First-principles data

At the r2SCAN with the coupling to phonons level, MoPd7 in C2/m (spin-orbit: if heavy) shows a γ (r2SCAN, with SOC correction if any) of 19.22 mJ/(mol K²).

According to r2SCAN with the coupling to phonons, N3Y2Zr in P-3m1 has a γ (r2SCAN, with SOC correction if any) of 3.63 mJ/(mol K²).